DFT results

r2SCAN with spin-orbit coupling predicts that KSn2H (P3m1) has a r2SCAN VBM valley splitting of 0.000 meV.